Simulation summary

Formula & Symmetry & System & Method & Remark & Result \\
\hline
hexagonal Ba1 In9 Zn2 & P6/mmm & - & r2SCAN meta-GGA & - & resistivity–mean free path product along the worst axis 15.1 ×10⁻¹⁶ Ω m² \\
sphene (calcium titanium silicate) & C2/c & aluminum at the silicon position (AlSi), growth conditions most conducive to defect formation & r²SCAN with HSE06 band edges & - & formation energy in the -1 charge state with the Fermi level at the valence band maximum 2.89 eV \\
P63/mmc Ru(0001) on P4/mmm FePt(101) & - & - & r²SCAN+rVV10 & - & ideal work of separation (W_sep) 4.90 J m⁻²; shortest interatomic distance across the interface 2.65 Å; Φ(Ru) − Φ(FePt) 0.34 eV \\
orthorhombic Sn2 Sr1 Zn1 & Cmcm & (111) surface plane & r2SCAN meta-GGA & - & surface formation energy 0.53 J m⁻² \\
orthorhombic Co2 Ge1 La6 & Immm & - & r2SCAN meta-GGA & - & unscreened plasma frequency 1.77 eV; r.m.s. Fermi speed 2.69 ×10⁵ m/s; bulk resistivity × electron mean free path 46.0 ×10⁻¹⁶ Ω m²; lowest free-carrier plasma energy 1.75 eV; ħω_p (max) 1.80 eV; resistivity–mean free path product along the best axis 43.3 ×10⁻¹⁶ Ω m² \\
orthorhombic Co1 S1 Sn1 & Pmn21 & - & r2SCAN meta-GGA & - & unscreened plasma frequency 3.03 eV; r.m.s. Fermi speed 3.81 ×10⁵ m/s; bulk resistivity × electron mean free path 21.5 ×10⁻¹⁶ Ω m²; lowest free-carrier plasma energy 1.91 eV; ħω_p (max) 4.41 eV; resistivity–mean free path product along the best axis 11.6 ×10⁻¹⁶ Ω m² \\
amorphous Sn0.79Al0.07In0.07Zn0.07O1.86 & - & - & r²SCAN+rVV10 & a learned potential made the glass & gravimetric density 6.412 g/cm³; Young's modulus (Y) 127.975 GPa; mean cation coordination number 5.675; mean bond length ⟨d⟩ 2.056 Å; energy of formation ΔE_f -1.829 eV atom⁻¹ \\
Ge2SeS & Pmc21 & Ga on Ge's site, site 2b at 0.5 0.36 0.25 & r²SCAN+rVV10 with HSE06 band edges & - & zero-phonon line energy E_ZPL for capture of an electron by the defect with charge 0 1.02 eV; reorganization energy for electron capture by the q = 0 defect 0.45 eV; ⟨ħω⟩ (e⁻ capture, initial q = 0) 22 meV; Huang–Rhys factor S (lower bound, electron capture, q = 0) 21.1; classical activation energy for non-radiative electron capture by a centre of charge 0 0.18 eV; emission peak energy for radiative electron capture in charge state 0 0.57 eV \\
CNAS (Ca3Al3NbSi2O14) & - & - & r2SCAN meta-GGA & - & number of 3p electrons per aluminum atom in filled states 0.7; occupied Al 3p band center relative to the valence band maximum -3.50 eV; number of 4d electrons per niobium atom in filled states 2.5; occupied Nb 4d band center relative to the valence band maximum -3.55 eV; number of 3p electrons per silicon atom in filled states 0.9; occupied Si 3p band center relative to the valence band maximum -3.86 eV \\
La3Mo2O10 & P1 & - & r²SCAN+U and HSE06 & signs depend on the cell's orientation & piezoelectric coefficient d21 -0.3 pC/N; piezoelectric coefficient d22 5.1 pC/N; piezoelectric coefficient d23 0.5 pC/N; piezoelectric coefficient d24 -0.9 pC/N; piezoelectric coefficient d25 -0.1 pC/N; piezoelectric coefficient d26 9.8 pC/N \\
monoclinic Ca1 Li2 Te4 U1 & P2/m & - & r²SCAN+rVV10 & - & g(E_F) 0.24 per eV per atom \\
tetragonal Ge2 Mn2 Tb1 & I4/mmm & (001) surface plane & r2SCAN meta-GGA & - & workfunction 3.12 eV \\
rhombohedral N1 P3 S3 Sc8 & R-3m & - & r2SCAN meta-GGA & - & CIE L* 58; CIELAB a* 1; yellowness (b*) -7; C* 7 \\
tetragonal Al1 B2 Fe1 Ni4 Sc2 & P4/mbm & - & r2SCAN meta-GGA & - & max. atomic moment 0.83 μ_B; saturation magnetisation μ_0M_s 0.00 T; Fermi-level spin polarization magnitude 0.00 %; energy of the lowest non-ferromagnetic order relative to the ferromagnetic state -4 meV per magnetic atom \\
stannite Cu2ZnSiTe4 & I-42m & - & PET-MAD-S 1.6 (machine-learned potential) & - & cell volume per atom 26.7 Å³/atom \\
tetragonal Fe1 Ir1 K1 P2 & I-4m2 & - & r2SCAN meta-GGA & - & closest Fe–P contact distance 2.30 Å; closest Ir–P contact distance 2.30 Å; closest K–P contact distance 3.42 Å \\
monoclinic C12H8O4 & C2/c & - & r²SCAN+rVV10 & - & formation energy relative to the convex hull 182 meV atom⁻¹; energy of cohesion 5.46 eV atom⁻¹; volumetric mass density 1.65 g/cm³ \\
triclinic Mg2 Nb2 O7 & P-1 & - & r2SCAN meta-GGA & - & bulk modulus 84 GPa \\
InMo3Te3 & P63/m & interstitial H & r²SCAN+rVV10 & sensitive to the k-mesh, may include the filling of a band & H binding energy (one added atom) -0.45 eV \\
cubic copper(I) tetracyanoborate & P-43m & (211) surface plane, 2 N termination above 2 C (out of 3 C), CuBCN and 2 N, from the bulk band edges & r2SCAN meta-GGA & - & surface electron affinity (EA) 4.05 eV \\
monoclinic Mg1 O8 V4 & C2 & - & r²SCAN+U and HSE06 & - & highest polar LO phonon frequency 756 cm-1 \\
WS2 & P-6m2 & F on S's site, site 2h at 1/3 2/3 0.08 & r²SCAN+rVV10 with HSE06 band edges & - & zero-phonon line energy E_ZPL for capture of an electron by the defect with charge +1 0.93 eV; reorganization energy for electron capture by the q = +1 defect 0.39 eV; ⟨ħω⟩ (e⁻ capture, initial q = +1) 24 meV; Huang–Rhys factor S (lower bound, electron capture, q = +1) 15.9; classical activation energy for non-radiative electron capture by a centre of charge +1 0.19 eV; emission peak energy for radiative electron capture in charge state +1 0.54 eV \\
Cu(HSeO3)2 & P21/c & - & r2SCAN meta-GGA & without LO-TO splitting & highest Γ-point phonon frequency 3098 cm-1 \\
orthorhombic Ce1 Ni5 Si2 & Immm & - & r2SCAN meta-GGA & - & g(E_F) 0.76 per eV per atom \\
cubic Al6 Cu1 Ru1 & Fm-3m & - & HSE06 hybrid DFT & - & min. optical phonon freq. at Γ (imag. as negative) 104.8 cm-1 \\
BaSi7N10 & Pc & N vacancy, site 2a at 0.22 0.16 0.34 & r²SCAN with HSE06 band edges & further charges may be stable & E(3+/2+) - E_VBM 0.51 eV; E_CBM - E(3+/2+) 4.77 eV; E(2+/+) - E_VBM 0.52 eV; E_CBM - E(2+/+) 4.76 eV; E(+/0) - E_VBM 3.18 eV; E_CBM - E(+/0) 2.10 eV \\
tarbuttite (zinc hydroxyphosphate) & - & - & r²SCAN+rVV10 & - & bulk modulus 82 GPa \\
monoclinic S5 Sb1 Sc6 & C2/m & - & r2SCAN meta-GGA & - & heat of formation -1.89 eV atom⁻¹ \\
orthorhombic Ho2 Pt1 & Pnma & - & r2SCAN meta-GGA & - & N_5d(E_F) of Ho in states/(eV·Ho atom) 0.95; N_5d(E_F) of Pt in states/(eV·Pt atom) 0.14 \\
A15 V3Pd & Pm-3n & - & r2SCAN meta-GGA & - & N_3d(E_F) of V in states/(eV·V atom) 0.95; N_4d(E_F) of Pd in states/(eV·Pd atom) 0.30 \\
monoclinic Bi1 Lu1 O4 & P2/c & n-type carriers & HSE06+SOC & - & S at carrier concentration 1e+18 cm⁻³ and T = 600 K -454 μV/K; S at carrier concentration 1e+19 cm⁻³ and T = 600 K -260 μV/K; S at carrier concentration 1e+20 cm⁻³ and T = 600 K -100 μV/K \\
Rb4PaNp3Te8 & R-3m & - & r²SCAN+rVV10 & - & heat of formation -1.35 eV atom⁻¹ \\